First-principles data

- LiP5 in Pna21, no. 33: HSE06 with spin–orbit coupling intrinsic carrier concentration at 900 K 9e+14 cm^-3
- Ba4Au2AsP in P2/m: r²SCAN with spin–orbit coupling (remark: The undoped crystal's own electrons and holes change the coefficient by 10 μV/K or more up to 10¹⁹ per cm³ at 600 K and up to 10²⁰ at 900 K, and the second set's often at heavier doping and lower temperature too. Those values, of which some even have their sign reversed, hang on the gap, and on giving electrons and holes the same relaxation time. r2SCAN usually makes a gap too narrow. HSE06 gives these bands a gap of 0.93 eV) intrinsic carrier concentration at 600 K 3.3e+17 cm^-3, intrinsic carrier concentration at 900 K 6.4e+18 cm^-3
- BiTeSe3 in P21/m, no. 11: r²SCAN with spin–orbit coupling (remark: The undoped crystal's own electrons and holes change the coefficient by 10 μV/K or more up to 10²¹ per cm³ at 300 K, up to 10²¹ at 600 K and up to 10²¹ at 900 K, and the second set's often at heavier doping and lower temperature too. Those values, of which some even have their sign reversed, hang on the overlap, and on giving electrons and holes the same relaxation time. r2SCAN can close a real gap. HSE06 gives these bands no gap) intrinsic carrier concentration at 300 K 2.7e+21 cm^-3, intrinsic carrier concentration at 600 K 2.6e+21 cm^-3, intrinsic carrier concentration at 900 K 2.6e+21 cm^-3
- MgCdTe2 in P3m1, no. 156: HSE06 with spin–orbit coupling intrinsic carrier concentration at 900 K 9.7e+15 cm^-3
- Bi3SeS3 in P21/m, no. 11: HSE06 with spin–orbit coupling intrinsic carrier concentration at 300 K 1.6e+21 cm^-3, intrinsic carrier concentration at 600 K 1.6e+21 cm^-3, intrinsic carrier concentration at 900 K 1.7e+21 cm^-3
- Ge5Te4Se in C2/m: HSE06 with spin–orbit coupling intrinsic carrier concentration at 300 K 6.7e+15 cm^-3, intrinsic carrier concentration at 600 K 7.2e+17 cm^-3, intrinsic carrier concentration at 900 K 6.6e+18 cm^-3
- tetragonal TlSe in I4/mcm: r²SCAN with spin–orbit coupling (remark: The undoped crystal's own electrons and holes change the coefficient by 10 μV/K or more up to 10¹⁸ per cm³ at 300 K, up to 10¹⁹ at 600 K and up to 10²⁰ at 900 K, and the second set's often at heavier doping and lower temperature too. Those values, of which some even have their sign reversed, hang on the gap, and on giving electrons and holes the same relaxation time. r2SCAN usually makes a gap too narrow. HSE06 gives these bands a gap of 0.44 eV) intrinsic carrier concentration at 300 K 7.7e+17 cm^-3, intrinsic carrier concentration at 600 K 7.7e+18 cm^-3, intrinsic carrier concentration at 900 K 2.3e+19 cm^-3
- Si (elemental silicon) in Ia-3, no. 206: r²SCAN with spin–orbit coupling (remark: The undoped crystal's own electrons and holes change the coefficient by 10 μV/K or more up to 10²⁰ per cm³ at 300 K, up to 10²⁰ at 600 K and up to 10²⁰ at 900 K, and the second set's often at heavier doping and lower temperature too. Those values, of which some even have their sign reversed, hang on the overlap, and on giving electrons and holes the same relaxation time. r2SCAN can close a real gap. HSE06 gives these bands no gap) intrinsic carrier concentration at 300 K 4.9e+19 cm^-3, intrinsic carrier concentration at 600 K 8.2e+19 cm^-3, intrinsic carrier concentration at 900 K 1.3e+20 cm^-3
- NbTe4 (niobium tetratelluride) in P4/mcc, no. 124: r²SCAN with spin–orbit coupling (remark: The undoped crystal's own electrons and holes change the coefficient by 10 μV/K or more up to 10²¹ per cm³ at 300 K, up to 10²¹ at 600 K and up to 10²¹ at 900 K, and the second set's often at heavier doping and lower temperature too. Those values, of which some even have their sign reversed, hang on the overlap, and on giving electrons and holes the same relaxation time. r2SCAN can close a real gap. HSE06 gives these bands no gap) intrinsic carrier concentration at 300 K 1e+21 cm^-3, intrinsic carrier concentration at 600 K 1.1e+21 cm^-3, intrinsic carrier concentration at 900 K 1.1e+21 cm^-3
- InAsTe3 in P21/m, no. 11: HSE06 with spin–orbit coupling intrinsic carrier concentration at 300 K 2e+18 cm^-3, intrinsic carrier concentration at 600 K 1.4e+19 cm^-3, intrinsic carrier concentration at 900 K 4.1e+19 cm^-3
- Rb6AlSb3 in P21/m: r²SCAN with spin–orbit coupling (remark: The undoped crystal's own electrons and holes change the coefficient by 10 μV/K or more up to 10¹⁸ per cm³ at 600 K and up to 10¹⁹ at 900 K, and the second set's often at heavier doping and lower temperature too. Those values, of which some even have their sign reversed, hang on the gap, and on giving electrons and holes the same relaxation time. r2SCAN usually makes a gap too narrow. HSE06 gives these bands a gap of 0.89 eV) intrinsic carrier concentration at 600 K 3.4e+16 cm^-3, intrinsic carrier concentration at 900 K 8.6e+17 cm^-3
- niobium trisulphide-I in P-1, no. 2: HSE06 with spin–orbit coupling intrinsic carrier concentration at 600 K 7.6e+15 cm^-3, intrinsic carrier concentration at 900 K 4.5e+17 cm^-3
- Ag2CdGeTe3Se in Cm, no. 8: r²SCAN with spin–orbit coupling (remark: The undoped crystal's own electrons and holes change the coefficient by 10 μV/K or more up to 10¹⁸ per cm³ at 300 K, up to 10¹⁹ at 600 K and up to 10²⁰ at 900 K, and the second set's often at heavier doping and lower temperature too. Those values, of which some even have their sign reversed, hang on the gap, and on giving electrons and holes the same relaxation time. r2SCAN usually makes a gap too narrow. HSE06 gives these bands a gap of 0.50 eV) intrinsic carrier concentration at 300 K 1.3e+17 cm^-3, intrinsic carrier concentration at 600 K 2.4e+18 cm^-3, intrinsic carrier concentration at 900 K 1.2e+19 cm^-3
- AgBSe2 in C2/c, no. 15: HSE06 with spin–orbit coupling intrinsic carrier concentration at 900 K 1e+15 cm^-3
- BaGa2H2 in P-3m1: r²SCAN with spin–orbit coupling (remark: The undoped crystal's own electrons and holes change the coefficient by 10 μV/K or more up to 10²⁰ per cm³ at 300 K, up to 10²⁰ at 600 K and up to 10²⁰ at 900 K, and the second set's often at heavier doping and lower temperature too. Those values, of which some even have their sign reversed, hang on the overlap, and on giving electrons and holes the same relaxation time. r2SCAN can close a real gap. HSE06 gives these bands no gap) intrinsic carrier concentration at 300 K 1.2e+20 cm^-3, intrinsic carrier concentration at 600 K 1.3e+20 cm^-3, intrinsic carrier concentration at 900 K 1.6e+20 cm^-3
- CuPt-ordered GaAlAs2 in R3m, no. 160: r²SCAN with spin–orbit coupling intrinsic carrier concentration at 900 K 9.6e+15 cm^-3